Calculated properties

LiNbO3-type ZnGeO3 (R3c), Li on Zn's site | DD-RSH-CAM (remark: further charges may be stable) | transition level above valence band (+1/-1) 1.26 eV | transition level below conduction band (+1/-1) 3.70 eV
CsH2Br3 (C2/c, no. 15) | r²SCAN+rVV10 shifted to the HSE06 gap | onset of direct absorption at 1 per μm 5.92 eV | theoretical onset above band gap 0.21 eV | onset of direct absorption at 10 per μm 6.23 eV | direct absorption at 589 nm 0.00 per μm | efficiency of an ideal solar cell 0.5 μm thick by direct absorption 0.0 %
Y2NiSiO6 (R-3, no. 148) | TASK | largest spin moment on one atom 1.720 μB
As2S3 (C2, no. 5) | hybrid DFT (HSE06) | theoretical band gap 2.0 eV; vs experiment: As2S3 (amorphous): band gap = 2.4 eV
Ge2STe (R-3m, no. 166) | DFT (r2SCAN) | theoretical band gap 0.2 eV
TaErO4 (P2/c, no. 13) | DFT (r2SCAN) | rms displacement at 298 K (Er, a) 0.060 Å | rms displacement at 298 K (Er, b) 0.063 Å | rms displacement at 298 K (Er, c) 0.061 Å | rms displacement at 298 K (Ta, a) 0.055 Å | rms displacement at 298 K (Ta, b) 0.058 Å | rms displacement at 298 K (Ta, c) 0.052 Å
SnGe3S4 (P3m1) | r²SCAN+rVV10 (remark: doubtful: it relaxed to a cell whose proportions differ from the given one's by over 8%) | volume 25 Å³/atom
LiNaK4B2P4 (Cm, no. 8) | SOGGA | hole mass (harmonic mean over directions) 1.038 m_e | energy of mixing from K2NaBP2 and K2LiBP2 in the C2/m structure 5.004 meV/atom
SnAuYTe3 (P21/m, no. 11) | r²SCAN+rVV10 shifted to the HSE06 gap | refractive index at long wavelengths 3.84 | electronic permittivity 14.7 | refractive index at 589 nm 5.17 | birefringence at long wavelengths 0.417 | birefringence at 589 nm 0.922 | onset of direct absorption at 1 per μm 1.16 eV
Ga4Ag6Sr (P-6m2, no. 187) | DFT (r2SCAN) | reflectance (450 nm) 65 % | reflectance (550 nm) 71 % | reflectance (633 nm) 75 % | reflectance (650 nm) 76 %
C15 MgCu2(111) on monoclinic Ni3Sn4(001) | r²SCAN+rVV10 | work of separation 2.46 J/m² | shortest distance across 2.35 Å | contact potential 0.23 eV
ReBa2NaN4 (P21/m, no. 11) | hybrid DFT (HSE06) | theoretical band gap 3.2 eV
Sc4AgGa3 (P4/mmm) | DFT (r2SCAN) | plasma frequency 2.93 eV | rms Fermi velocity 3.24 ×10⁵ m/s | resistivity times mean free path 20.6 ×10⁻¹⁶ Ω m² | lowest plasma frequency 2.90 eV | highest plasma frequency 3.00 eV | resistivity times mean free path along best axis 20.2 ×10⁻¹⁶ Ω m²
PuCsHCl6 (P1, no. 1) | r²SCAN+U | net moment 0.4 μB/atom
PuTe3 (Cmcm, no. 63) | r²SCAN+rVV10 | states at Fermi level with spin-orbit coupling 0.65 per eV per atom
Al17Co7Ti6 (Fm-3m, no. 225) | DFT (r2SCAN) | shear modulus 108 GPa | Young's modulus 263 GPa
Pm-3m CsCl(100) on Fm-3m NiO(100) | r²SCAN+rVV10 | work of separation 0.41 J/m² | shortest distance across 2.49 Å | interface dipole -0.48 eV
Al8PAs5Sb2 (Cm, no. 8), neutral Al vacancy (site 3 of 8), 32-atom cell | BEEF-vdW (remark: doubtful: the moment doesn't fit the electron count, so bands are partly filled on this k-mesh) | theoretical widest gap near the Fermi level 0.926 eV | theoretical gap between filled and empty levels 0.000 eV
Pb3O4 (Pbam), +0.75% biaxial strain in the (100) plane | DFT (LDA) | theoretical smallest direct gap 1.318 eV
RhMnTiGe (F-43m, no. 216), at 300 K | DFT (r2SCAN) | frequency below which heat is carried in 100 nm grains (50%) 131 cm-1 | frequency below which heat is carried in 100 nm grains (90%) 248 cm-1
MgNa2SiTe4 (I-42m, no. 121) | LDA+SOC | bulk modulus 27 GPa
LiBrF6 (C2/m, no. 12) | r²SCAN+rVV10 | theoretical least direct gap 3.92 eV
BaNiTe2O8 (R-3), spins up-up-down | hybrid DFT (HSE06) | net moment 0.1 μB/atom
CuAg2Pt3 (P-3m1, no. 164) | EAM (force field) | bulk modulus 183 GPa